| crystal | symmetry | method | remark | net magnetic moment [μB/formula unit] |
|---|---|---|---|---|
| NaBaVO₄ | P3m1 | r2SCAN | - | 0.00 |
| ScMgTl | P6₃/mmc | r2SCAN | - | 0.00 |
| Sr2Au2CoO2S2 | I4/mmm | r2SCAN | another spin order may be lower | 2.73 |
| Mn6Fe6Ga2AsP | I-42m | PBE | another spin order may be lower | 23.42 |
| CaIrO₃ | R3̄c | r2SCAN | - | 1.0 |
| scheelite-type KTcO₄ | - | PBE | - | 0.00 |
| RbCd₃(CO₃)₄ | R32 | r2SCAN | - | 1.0 |
| La₂ScZr₄S₁₀ | Cm | r2SCAN | - | 0.00 |
| Nb₂MnRu₃ | P4/mmm | PBEsol | another spin order may be lower | 4.31 |
| DyAlO₃ | Pnma | PBE0 | 4f moments left out | 0.00 |
| double perovskite Ba₂LuNbO₆ | - | HSE06 | - | 0.00 |
| LiHCl₂ | Pnnm | optB86b-vdW | - | 0.00 |